Simulation summary

Ga4SnSr2Zn3 [P-4m2] was studied in AM05, where its density of states within about 0.2 eV of the Fermi energy equals 0.347 states/eV per atom.

Substitutional N on the S site (NS) in MgSSeZn [R3m] was studied in r2SCAN with HSE06 band edges (remark: further charges may be stable), where its number of singly occupied orbitals in the 0 charge state equals 1 and its number of singly occupied orbitals in the -1 charge state equals 0.00.

Within r²SCAN, AlTiN2 [P4/mmm] is found to have a superconducting gap parameter Δ of 0.34 meV, a relative spread of SC gap values of 370 %, a London penetration length of 40 nm, a SC coherence length (ξ) of 290 nm, an electronic heat capacity coefficient renormalised by electron-phonon coupling of 3.6 mJ/(K² mol of formula units) and a Fermi-level density of states g(EF) summed over spin of 0.25 per eV per atom.

strontium selenite [Pnma] was studied in r²SCAN, where its Fröhlich coupling constant α for electrons equals 7.03, its dimensionless Fröhlich hole–phonon coupling constant equals 8.19 and its mean polar LO phonon energy equals 38 meV.

Within r²SCAN, Cu3ScSe3 [R-3] is found to have a mn* parallel to the (001) plane of 1.5 m0 and an electron effective mass along c of 0.95 m0.

indium triphosphide [R-3m] was studied in r²SCAN, where its resistivity ρ at 300 K equals 77.0 μΩ cm.

Within r2SCAN+rVV10, C20H30Cl2O2P2Pt [P-1] is found to have an EFG Vzz (P) of 9.35 ×10²¹ V/m², an electric field gradient asymmetry η at the phosphorus nucleus of 0.76, an EFG Vzz (O) of 12.2 ×10²¹ V/m², an electric field gradient asymmetry η at the oxygen nucleus of 0.94, a size of the O NMR quadrupolar coupling CQ of 7.55 MHz and a highest ν_NQR(O) of 2.02 MHz.

Y4Se5S [C2/m] was studied in HSE06, where its computed bandgap energy equals 0.88 eV.